First-principles data

At the r²SCAN + spin-orbit coupling level, holes in La3NbO7 (Pnma) shows a maximum power factor per unit relaxation time (PF/τ) at 300 K of 8.5 ×10¹⁰ W/(m K² s), a maximum power factor per unit relaxation time (PF/τ) at 600 K of 13 ×10¹⁰ W/(m K² s) and a maximum power factor per unit relaxation time (PF/τ) at 900 K of 14 ×10¹⁰ W/(m K² s).